Compound & Symmetry & Theory & Result \\
\hline
trigonal HgCdSe$_{2}$ & P3m1 & DFT-PBEsol & volume of the unit cell (8 atoms) 228.0 Å³ \\
trigonal Ba$_{3}$As$_{6}$N$_{8}$O$_{6}$ & P-3 & DFT-HSE06 & volume of the unit cell 344.1 Å³; number of atoms in the cell 23; volume per atom 14.96 Å³ \\
tetragonal BaZn$_{2}$PtAu & I4mm & DFT-r2SCAN & volume of the unit cell (Z = 2) 218.6 Å³; volume per atom 21.86 Å³ \\
orthorhombic Ac$_{2}$HfSe$_{5}$ & Pnma & DFT-r2SCAN & volume of the unit cell (Z = 4) 852.2 Å³ \\
hexagonal Mg$_{3}$Ru$_{2}$CuSn$_{3}$ & P-62m & DFT-r2SCAN & volume of the unit cell (Z = 1) 156.7 Å³ \\
hexagonal UNi$_{6}$Ge$_{6}$ & P6/mmm & DFT-PBEsol & volume of the unit cell 176.7 Å³; number of atoms in the cell 13 \\
CoNiAl2 & P4/mmm & DFT-r2SCAN & volume of the unit cell 46.02 Å³; number of atoms in the cell 4 \\
monoclinic HgBi$_{2}$F$_{8}$ & C2/m & DFT-r2SCAN & volume of the unit cell (22 atoms) 341.3 Å³; volume per atom 15.52 Å³ \\